K2NiF4-type Ca<sub>2</sub>GeO<sub>4</sub> by mBJ => onset energy of strong light absorption (abs. coeff. 10/μm) 6.373 eV, reflectivity R(λ = 589 nm) 8.262 %, index of refraction at 589 nm 1.807, extinction coefficient κ (λ = 589 nm) 0.000, index of refraction at 193 nm 2.257, extinction coefficient κ (λ = 193 nm) 0.158
tetragonal LaMnCoP<sub>2</sub> (I-4m2) by DFT-r2SCAN => Neel temperature 246 K, T<sub>MF</sub> 367 K, Curie–Weiss temperature -781 K, energy width of the spin-wave spectrum 354 meV, highest magnon speed 54 km/s
monoclinic Pd<sub>8</sub>AgGa<sub>2</sub> (C2/m) by DFT-r2SCAN => Drude plasma frequency 4.53 eV, Fermi velocity v<sub>F</sub> (rms) 5.05 ×10⁵ m/s, resistivity–mean free path product (ρλ) 14.1 ×10⁻¹⁶ Ω m², plasma frequency along the direction where it is lowest 3.97 eV, maximum plasma frequency 4.91 eV, resistivity–mean free path product along the best axis 12.8 ×10⁻¹⁶ Ω m²
tetragonal La<sub>2</sub>NbO<sub>5</sub> (I4/m) by DFT-r2SCAN => electric field gradient V<sub>zz</sub> at La 9.09 ×10²¹ V/m², asymmetry parameter η of the La EFG tensor 0.18, magnitude of the La quadrupole coupling constant 45.3 MHz, highest nuclear quadrupole resonance frequency of lanthanum 9.67 MHz, electric field gradient V<sub>zz</sub> at Nb 34.4 ×10²¹ V/m², asymmetry parameter η of the Nb EFG tensor 0.00
orthorhombic Sr<sub>2</sub>CuHfSe<sub>5</sub> (Cmc2<sub>1</sub>) by DFT-HSE06 => computed energy band gap 0.00 eV
monoclinic TlHgO (C2/m), at 300 K by r2SCAN+rVV10 => median mean free path of heat carriers 11 nm, thermal-conductivity-weighted median phonon group velocity 1.2 km/s, thermal-conductivity-weighted median phonon lifetime 10 ps
monoclinic BiCdSe<sub>2</sub>I (C2/m) by HSE06 with spin–orbit coupling => intrinsic Seebeck coefficient along the direction of highest electrical conductivity at 900 K -603 uV/K, Seebeck coefficient α without doping (second most conductive axis, T = 900 K) 489 uV/K, intrinsic Seebeck coefficient along the least conductive principal axis at 900 K 197 uV/K
hexagonal Zr<sub>6</sub>IrGa<sub>2</sub> (P-62m) by DFT-r2SCAN => Ga 4p PDOS per atom integrated over occupied states 2.5, DOS-weighted average of E − E<sub>F</sub> over occupied Ga 4p states -1.96 eV
monoclinic BaCrSe<sub>2</sub>F (P2<sub>1</sub>/m) by r2SCAN shifted to the HSE06 gap => n(0) 2.51, electronic dielectric constant 6.28, index of refraction at 589 nm 2.97, long-wavelength birefringence 0.513, optical birefringence at 589 nm 1.043, direct absorption edge (α = 1 μm⁻¹) 2.21 eV
Remeika phase Gd<sub>3</sub>Co<sub>4</sub>Sn<sub>13</sub> by DFT-r2SCAN => NN Co–Sn separation 2.59 angstrom, shortest Sn–Sn bond length 3.00 angstrom, NN Gd–Sn separation 3.30 angstrom
cubic La<sub>6</sub>Ga<sub>2</sub>NF (Fm-3m) by r2SCAN+rVV10 => unscreened Drude plasma frequency ħω_p 3.39 eV, lowest plasmon energy 8.46 eV, localized surface plasmon resonance quality factor −ε<sub>1</sub>/ε<sub>2</sub> at 633 nm 0.48, total solar absorptance of an opaque surface 40 %, visible light transmittance of a 10 nm film 26 %, avg. Im ε<sub>inter</sub> for λ from 800 to 2500 nm 30
orthorhombic BaAg<sub>3</sub> (Pnma) by DFT-r2SCAN => Ba 5p PDOS per atom integrated over occupied states 6.0, DOS-weighted average of E − E<sub>F</sub> over occupied Ba 5p states -14.23 eV, Ag 4d PDOS per atom integrated over occupied states 9.9, DOS-weighted average of E − E<sub>F</sub> over occupied Ag 4d states -4.84 eV